Calculated properties

According to DFT-r2SCAN, In$_{3}$SnO$_{6}$ (R$\bar{3}$) (calculated at 600 K) (remark: metallic, and in good metals electrons carry most of the heat; by r2SCAN, their part is 44 W/(m K) at 300 K; the lattice part leaves out scattering by electrons, so may be too high) has a phononic part of the thermal conductivity for heat flow along the crystallographic a axis of 2.5 W/mK, a κ$_{lat}$ (b axis) of 2.5 W/mK and a κ$_{ph}$ ∥ c of 2.0 W/mK.